{"compound": "orthorhombic InSnBr₃", "space_group": "Cmcm", "method": "HSE", "calculated least direct gap [eV]": 2.36}